{"formula": "a-Se₉₅Ag₅", "xc": "r2SCAN+rVV10", "remark": "a learned potential made the glass", "harmonic cV at 500 K [J/(g K)]": 0.305, "harmonic cV at 600 K [J/(g K)]": 0.307}
{"formula": "a-C₀.₅₂H₀.₄₈ (density 1.693 g/cm³)", "xc": "r2SCAN+rVV10", "remark": "a learned potential made the glass", "harmonic cV at 100 K [J/(g K)]": 0.266, "harmonic cV at 150 K [J/(g K)]": 0.462, "harmonic cV at 200 K [J/(g K)]": 0.662, "harmonic cV at 250 K [J/(g K)]": 0.867, "harmonic cV at 300 K [J/(g K)]": 1.08, "harmonic cV at 400 K [J/(g K)]": 1.47}
{"formula": "a-Te₃₇Ge₃₆Si₂₇", "xc": "r2SCAN+rVV10", "remark": "a learned potential made the glass", "harmonic cV at 500 K [J/(g K)]": 0.299, "harmonic cV at 600 K [J/(g K)]": 0.301}
{"formula": "a-HfO₂-Ta₂O₅-SiO₂ (molar ratio 76.1:8.7:15.2)", "xc": "r2SCAN+rVV10", "remark": "a learned potential made the glass", "harmonic cV at 500 K [J/(g K)]": 0.351, "harmonic cV at 600 K [J/(g K)]": 0.365}
{"formula": "a-Ge₃₆Te₃₁Se₁₇Sb₁₆", "xc": "r2SCAN+rVV10", "remark": "a learned potential made the glass", "harmonic cV at 500 K [J/(g K)]": 0.250, "harmonic cV at 600 K [J/(g K)]": 0.251}
{"formula": "amorphous Sn65In21Zn14 oxide", "xc": "r2SCAN+rVV10", "remark": "a learned potential made the glass", "harmonic cV at 500 K [J/(g K)]": 0.445, "harmonic cV at 600 K [J/(g K)]": 0.459}
{"formula": "a-ZnO-Al₂O₃-Ga₂O₃-MgO (molar ratio 64.6:22.2:4.4:8.9)", "xc": "r2SCAN+rVV10", "remark": "a learned potential made the glass", "harmonic cV at 500 K [J/(g K)]": 0.705, "harmonic cV at 600 K [J/(g K)]": 0.731}
{"formula": "a-Te₇₁Se₁₈Ge₁₁", "xc": "r2SCAN+rVV10", "remark": "a learned potential made the glass", "harmonic cV at 500 K [J/(g K)]": 0.219, "harmonic cV at 600 K [J/(g K)]": 0.219}
{"formula": "a-Ge₃₈Se₃₃Sb₂₉", "xc": "r2SCAN+rVV10", "remark": "a learned potential made the glass", "harmonic cV at 500 K [J/(g K)]": 0.276, "harmonic cV at 600 K [J/(g K)]": 0.277}
{"formula": "a-Si₀.₆₈N₀.₁₂H₀.₂ (density 2.412 g/cm³)", "xc": "r2SCAN+rVV10", "remark": "a learned potential made the glass", "harmonic cV at 100 K [J/(g K)]": 0.283, "harmonic cV at 150 K [J/(g K)]": 0.453, "harmonic cV at 200 K [J/(g K)]": 0.592, "harmonic cV at 250 K [J/(g K)]": 0.700, "harmonic cV at 300 K [J/(g K)]": 0.783, "harmonic cV at 400 K [J/(g K)]": 0.894}
{"formula": "a-Ni₅₄N₂₇Zr₁₉", "xc": "r2SCAN", "remark": "a learned potential made the glass; the alloy has partly unmixed", "harmonic cV at 500 K [J/(g K)]": 0.443, "harmonic cV at 600 K [J/(g K)]": 0.451}
{"formula": "a-ZrO₂-HfO₂-La₂O₃ (molar ratio 42.1:40.9:17)", "xc": "r2SCAN+rVV10", "remark": "a learned potential made the glass", "harmonic cV at 100 K [J/(g K)]": 0.149, "harmonic cV at 150 K [J/(g K)]": 0.220, "harmonic cV at 200 K [J/(g K)]": 0.273, "harmonic cV at 250 K [J/(g K)]": 0.311, "harmonic cV at 300 K [J/(g K)]": 0.338, "harmonic cV at 400 K [J/(g K)]": 0.372}
{"formula": "a-Si₀.₆₆H₀.₃₄ (density 2.218 g/cm³)", "xc": "r2SCAN+rVV10", "remark": "a learned potential made the glass", "harmonic cV at 100 K [J/(g K)]": 0.318, "harmonic cV at 150 K [J/(g K)]": 0.492, "harmonic cV at 200 K [J/(g K)]": 0.642, "harmonic cV at 250 K [J/(g K)]": 0.758, "harmonic cV at 300 K [J/(g K)]": 0.846, "harmonic cV at 400 K [J/(g K)]": 0.963}
{"formula": "a-Al₀.₆₂Si₀.₃₈O₀.₆₈N₀.₆₈", "xc": "r2SCAN+rVV10", "remark": "a learned potential made the glass", "harmonic cV at 500 K [J/(g K)]": 0.989, "harmonic cV at 600 K [J/(g K)]": 1.05}
{"formula": "a-B₄₀Ta₁₀W₅₀", "xc": "r2SCAN", "remark": "a learned potential made the glass", "harmonic cV at 100 K [J/(g K)]": 0.0969, "harmonic cV at 150 K [J/(g K)]": 0.126, "harmonic cV at 200 K [J/(g K)]": 0.147, "harmonic cV at 250 K [J/(g K)]": 0.162, "harmonic cV at 300 K [J/(g K)]": 0.174, "harmonic cV at 400 K [J/(g K)]": 0.189}
{"formula": "a-Ta₂O₅-HfO₂ (molar ratio 47.1:52.9)", "xc": "r2SCAN+rVV10", "remark": "a learned potential made the glass", "harmonic cV at 100 K [J/(g K)]": 0.125, "harmonic cV at 150 K [J/(g K)]": 0.181, "harmonic cV at 200 K [J/(g K)]": 0.225, "harmonic cV at 250 K [J/(g K)]": 0.258, "harmonic cV at 300 K [J/(g K)]": 0.283, "harmonic cV at 400 K [J/(g K)]": 0.317}